First-principles data

compound; symmetry; method; elastic tensor component C11 [GPa]; elastic tensor component C12 [GPa]; elastic tensor component C13 [GPa]; elastic tensor component C33 [GPa]; elastic tensor component C44 [GPa]; elastic tensor component C66 [GPa]
ZrBa3S5; I4/mcm, no. 140; r2SCAN+rVV10; 65.5; 19.9; 32.6; 76.3; 29.4; 24.0
PdNbTiHf; P4mm, no. 99; r²SCAN; 193; 145; 114; 211; 62.9; 67.7